First-principles data

Within r2SCAN+rVV10, C14H15F6IrO (space group P-1) is found to have a binding energy per atom relative to free atoms (SOC included) of 4.73 eV per atom.
K3WOS3Cl (space group Pca2_1) was studied in r2SCAN+rVV10, where its binding energy per atom relative to free atoms (SOC included) equals 4.33 eV per atom.
Within r2SCAN+rVV10, C9H21Cl2N3OPt (space group P-1) is found to have a binding energy per atom relative to free atoms (SOC included) of 4.19 eV per atom.
Li7IrO6 (space group R3) was studied in r2SCAN, where its binding energy per atom relative to free atoms (SOC included) equals 4.24 eV per atom.
IrSCl (space group P3m1) was studied in r2SCAN+rVV10, where its binding energy per atom relative to free atoms (SOC included) equals 4.30 eV per atom.
K2IrCl5·H2O (space group Pnma) was studied in r2SCAN, where its binding energy per atom relative to free atoms (SOC included) equals 3.39 eV per atom.
LiOsWO6 (space group P4_2nm) was studied in r2SCAN, where its binding energy per atom relative to free atoms (SOC included) equals 5.62 eV per atom.
Li3Mn2TaS6 (space group C2/m) was studied in r2SCAN, where its binding energy per atom relative to free atoms (SOC included) equals 4.30 eV per atom.